Calculated properties

We ran DFT-r2SCAN on trigonal InSe2Zn in No. 156 and found that its net moment is 0.00 μB per atom. We ran DFT (LDA) on tetragonal Ce2S2Te in No. 139 and found that its net moment is 0.40 μB per atom. When monoclinic AuCu2F6 in No. 15 is calculated with DFT-r2SCAN, the net moment is 0.00 μB per atom. We ran DFT-r2SCAN on orthorhombic dicalcium germanide and found that its net moment is 0.00 μB per atom.